Computed values

- Ge2 Rh5 Th2 in P4/mmm, tetragonal: r2SCAN resistivity times mean free path along worst axis 44.1 ×10⁻¹⁶ Ω m²
- C8 Nb3 Sc6 in P3̄1m, trigonal: PBEsol bulk modulus 183 GPa
- Cl6 Na1 Tl1 Zr1 in P3̄1c, trigonal: r²SCAN+rVV10 shifted to the HSE06 gap refractive index at long wavelengths 1.84, electronic permittivity 3.37, refractive index at 589 nm 1.89, birefringence at long wavelengths 0.009, birefringence at 589 nm 0.013, Abbe number 20
- Br6 K2 Np1 in P3̄1m, trigonal: r²SCAN+rVV10 nearest neighbours (Np–Br) 2.77 Å, nearest neighbours (K–Br) 3.25 Å